Calculated properties

[DFT-LDA] CrMo2WC4 (Pmm2, no. 25), Pmm2 ordered phase, 67% dissimilar pairs (remark: doubtful: it includes the strain energy of another functional's geometry): ΔE relative to the Pmm2 ordered structure (44% unlike pairs) = 6.900 meV/atom